First-principles data

crystal  space group  functional  remark  result
AsP3  R3  MACE-MPA-0 (machine-learned potential)  -  cell volume (hexagonal axes) 244.4 Å³; number of formula units Z 3; volume per atom 20.37 Å³
RuIrSi4  R-3m  MACE-MPA-0 (machine-learned potential)  doubtful: it relaxed to a cell whose proportions differ from the given one's by over 8%  unit cell volume (hexagonal axes, 18 atoms) 279.3 Å³; volume per atom 15.52 Å³